[derived from harmonic phonons (r2SCAN+U, with PBEsol+U's Born charges)] Ni3FeO4 [C2/m, no. 12]: harmonic volumetric heat capacity at 298 K (r2SCAN+U) = 3.59 MJ/(m³·K)
[derived from harmonic phonons (r2SCAN+U, with PBEsol+U's Born charges)] Li9Cr2F15 [P-3, no. 147]: harmonic volumetric heat capacity at 298 K (r2SCAN+U) = 3.52 MJ/(m³·K)